Computed values

indium tin selenide (InSn2Se3) (I4/mmm) by r2SCAN+rVV10 → per-atom electron population of the occupied Se(4p) states 4.5, normalized first moment of the occupied Se 4p projected density of states about E_F -3.61 eV
Fr2KYF6 (Fm-3m) by r2SCAN → per-atom electron population of the occupied K(3p) states 6.0, centroid of the occupied K 3p PDOS (E_VBM = 0) -8.80 eV, per-atom electron population of the occupied Y(4d) states 1.0, centroid of the occupied Y 4d PDOS (E_VBM = 0) -1.21 eV, per-atom electron population of the occupied F(2p) states 5.7, centroid of the occupied F 2p PDOS (E_VBM = 0) -0.49 eV
barium europium rhenium oxide (Ba2EuReO6) (Fm-3m) by r2SCAN → per-atom electron population of the occupied Ba(5p) states 5.9, normalized first moment of the occupied Ba 5p projected density of states about E_F -13.70 eV, per-atom electron population of the occupied Eu(5d) states 1.2, normalized first moment of the occupied Eu 5d projected density of states about E_F -4.79 eV, per-atom electron population of the occupied Eu(4f) states 6.6, normalized first moment of the occupied Eu 4f projected density of states about E_F -0.46 eV
Ag4AuIn (C2/m) by r2SCAN → per-atom electron population of the occupied In(5p) states 2.6, normalized first moment of the occupied In 5p projected density of states about E_F -3.49 eV
Pd2AgTl intermetallic (P4/mmm) by r2SCAN → per-atom electron population of the occupied Pd(4d) states 9.4, normalized first moment of the occupied Pd 4d projected density of states about E_F -2.55 eV, per-atom electron population of the occupied Ag(4d) states 9.8, normalized first moment of the occupied Ag 4d projected density of states about E_F -4.74 eV, per-atom electron population of the occupied Tl(6s) states 1.4, normalized first moment of the occupied Tl 6s projected density of states about E_F -6.95 eV
BaCuAs2 (Cmcm) by r2SCAN → per-atom electron population of the occupied Ba(5p) states 6.0, normalized first moment of the occupied Ba 5p projected density of states about E_F -13.44 eV, per-atom electron population of the occupied Cu(3d) states 9.7, normalized first moment of the occupied Cu 3d projected density of states about E_F -3.09 eV, per-atom electron population of the occupied As(4s) states 1.8, normalized first moment of the occupied As 4s projected density of states about E_F -10.79 eV
thallium iron fluoride (TlFeF3) (Cmmm) by r2SCAN+U → per-atom electron population of the occupied Tl(6s) states 1.9, centroid of the occupied Tl 6s PDOS (E_VBM = 0) -3.79 eV, per-atom electron population of the occupied Tl(6p) states 0.5, centroid of the occupied Tl 6p PDOS (E_VBM = 0) -5.23 eV, per-atom electron population of the occupied Fe(3d) states 6.1, centroid of the occupied Fe 3d PDOS (E_VBM = 0) -3.36 eV
aluminum americium telluride (Al2AmTe4) (P4/nbm) by r2SCAN+rVV10 → per-atom electron population of the occupied Al(3p) states 1.8, per-atom electron population of the occupied Am(6d) states 1.5, per-atom electron population of the occupied Am(5f) states 7.0, centroid of the occupied Am 5f PDOS (E_VBM = 0) -0.21 eV, per-atom electron population of the occupied Te(5s) states 1.7, centroid of the occupied Te 5s PDOS (E_VBM = 0) -11.87 eV
CsBeAsO4 (Pna21) by r2SCAN → per-atom electron population of the occupied O(2p) states 5.0, centroid of the occupied O 2p PDOS (E_VBM = 0) -2.13 eV
Ca4BiAsN (I4mm) by r2SCAN+rVV10 → per-atom electron population of the occupied Bi(6s) states 1.8, normalized first moment of the occupied Bi 6s projected density of states about E_F -9.79 eV, per-atom electron population of the occupied Bi(6p) states 4.7, normalized first moment of the occupied Bi 6p projected density of states about E_F -1.06 eV, per-atom electron population of the occupied As(4s) states 1.8, normalized first moment of the occupied As 4s projected density of states about E_F -9.15 eV
Pd6Cu2Ag intermetallic (P-6m2) by r2SCAN → per-atom electron population of the occupied Pd(4d) states 9.4, normalized first moment of the occupied Pd 4d projected density of states about E_F -2.45 eV, per-atom electron population of the occupied Cu(3d) states 9.8, normalized first moment of the occupied Cu 3d projected density of states about E_F -2.09 eV, per-atom electron population of the occupied Ag(4d) states 9.9, normalized first moment of the occupied Ag 4d projected density of states about E_F -4.46 eV
ordered SrNi2Sb0.5As1.5 (P-4m2) by r2SCAN → per-atom electron population of the occupied Ni(3d) states 9.0, normalized first moment of the occupied Ni 3d projected density of states about E_F -1.82 eV, per-atom electron population of the occupied Sb(5s) states 1.7, normalized first moment of the occupied Sb 5s projected density of states about E_F -9.91 eV, per-atom electron population of the occupied Sb(5p) states 3.6, normalized first moment of the occupied Sb 5p projected density of states about E_F -3.89 eV